First-principles data

Ni10Si2AsO16 in R-3m by r2SCAN+U → cell volume V (hexagonal axes) 839.6 Å³, number of formula units Z 3
Sn2SiGeO8 in Immm by PBE → volume of the unit cell (24 atoms) 256.3 Å³